First-principles data

| crystal | space group | theory | result |
|---|---|---|---|
| tetragonal ZrNbTa2Ge2 | P4mm, tetragonal | MACE-MPA-0 (machine-learned potential) | unit cell volume (Z = 1) 108.6 Å³; volume per atom 18.10 Å³ |
| δ′-NbN | - | DFT-PBE | unit cell volume (4 atoms) 42.93 Å³; volume per atom 10.73 Å³ |
| cubic LaB6 | Pm-3m, cubic | SevenNet-l3i5 (machine-learned potential) | unit cell volume (7 atoms) 71.76 Å³ |
| Pt2Pd6SiGe7 | Cm | PET-OMat-S (machine-learned potential) | unit cell volume 528.5 Å³; number of atoms in the cell 32 |